| formula | symmetry | system | functional | remark | hole conductivity effective mass (directional harmonic mean) [m_e] |
|---|---|---|---|---|---|
| Sr2ZnN2 | I4/mmm | +1% biaxial strain in the (100) plane | DFT (LDA) | doubtful | 0.688 |